Simulation summary

Crystal & Space group & Method & Unit cell volume (6 atoms) [Å³] \\
\hline
LiBeP & P4/nmm & r²SCAN+rVV10 & 77.64 \\